{"compound": "post-perovskite CaRhO₃", "method": "r2SCAN", "energy to give off O2 [eV per molecule]": 2.27, "mass that the first step gives off as O2 [%]": 4.2}
{"compound": "cubic ZrAuGa", "space_group": "F4̄3m, no. 216", "method": "the relaxation of a second structure type (r²SCAN)", "calculated functional's gap in the ZrBeSi-type form [eV]": 0.00}
{"compound": "rhombohedral ordered Hf₀.₇₅Zr₀.₂₅Co", "space_group": "R3̄m, no. 166", "method": "r²SCAN+SOC", "spin magnetisation [T]": 0.35}
{"compound": "orthorhombic Mo₂RhCu", "space_group": "Pmmm, no. 47", "method": "r2SCAN", "transverse speed of sound in a polycrystal [km/s]": 3.100, "elastic Debye temperature [K]": 428.2}
{"compound": "orthorhombic Mn₂SnO₄", "space_group": "Cmmm, no. 65", "method": "HSE06", "mean electron effective mass [electron masses]": 0.35}
{"compound": "MgZr3N", "space_group": "Pm-3m", "method": "r2SCAN", "lattice constant a [Å]": 4.519, "density [g/cm³]": 5.616, "mean distance to the nearest neighbour [Å]": 2.446}
{"compound": "tantalum trisulfide (102̄) covered by Nb₃Se₄(101̄0)", "method": "r²SCAN+rVV10", "work of separation [J/m²]": 1.21, "shortest distance across [Å]": 2.57, "contact potential [eV]": -1.15}
{"compound": "tetragonal TiAu₂", "space_group": "I4/mmm, no. 139", "method": "PBEsol+DMFT at 600 K with a fixed double counting", "magnetic ions' share of the states at the poorer edge of the gap by DMFT, taken as 0 if there is no gap or a wide band sets it [%]": 0.00}
{"compound": "hexagonal SrPdTe", "space_group": "P6₃/mmc, no. 194", "method": "r²SCAN+rVV10", "electron density of states mass [m_e]": 0.079, "effective density of conduction states at 300 K [per cm³]": 5.6e+17, "distance to the next conduction band [eV]": 0.50, "hole mass [m_e]": 0.17, "hole density of states mass [m_e]": 0.34, "effective density of valence states at 300 K [per cm³]": 5e+18}
{"compound": "Fe2CoNi5", "space_group": "Pbam", "method": "r²SCAN+SOC", "orbital moments (spins along a, Co) [μB]": 0.059}
{"compound": "rhombohedral Al₄PAsSb₂", "space_group": "R3m, no. 160", "method": "PBEsol", "lowest optical phonon at the zone centre (negative if imaginary) [cm⁻¹]": 41.66, "mean lattice thermal conductivity at 300 K [W/(m K)]": 20.56, "lattice thermal conductivity across the c axis at 300 K [W/(m K)]": 23.59, "mean lattice thermal conductivity at 300 K with a single isotope of each element [W/(m K)]": 20.75}
{"compound": "Mn2Sn(PO4)3", "space_group": "R-3c", "method": "r²SCAN+U", "volume [Å³ per atom]": 12.4}
{"compound": "orthorhombic La₂MgRu", "space_group": "Cmcm, no. 63", "method": "r²SCAN+rVV10", "states at the Fermi level per eV per atom of its element (La 5d)": 0.84, "states at the Fermi level per eV per atom of its element (La 4f)": 0.066, "states at the Fermi level per eV per atom of its element (Ru 4d)": 0.29}
{"compound": "monoclinic Rb₃InSi₅O₁₂(OH)₂", "space_group": "Cc, no. 9", "method": "r2SCAN", "electrons per atom (filled shells, Rb 4p)": 6.0, "band centre from the valence band top (filled shells, Rb 4p) [eV]": -8.39, "electrons per atom (filled shells, In 5s)": 0.5, "band centre from the valence band top (filled shells, In 5s) [eV]": -4.99, "electrons per atom (filled shells, In 5p)": 0.8, "band centre from the valence band top (filled shells, In 5p) [eV]": -3.26}
{"compound": "tetragonal SrMnNiGe₂", "space_group": "I4̄m2, no. 119", "method": "r2SCAN", "magnetisation [T]": 0.42, "spin polarisation at Fermi level [%]": 31}
{"compound": "Nd3Ag4Sn4", "space_group": "Immm", "method": "r2SCAN", "elastic constant (C44) [GPa]": 37.7, "elastic constant (C55) [GPa]": 39.7, "elastic constant (C66) [GPa]": 58.1}